First-principles data

formula & space group & method & remark & ω_max [1/cm] \\
\hline
Ag2PO4 & I4/mmm, no. 139 & r2SCAN & may be too low, without LO-TO splitting & 998 \\